DFT results

Task: estimate the r²SCAN result for MnZnLu2O6 [P21/c, #14].
Answer: net magnetic moment 0.30 μB/atom

Task: estimate the r²SCAN+D4 result for SiCH6Br2 [P-1, #2].
Answer: volume 15.2 Å³/atom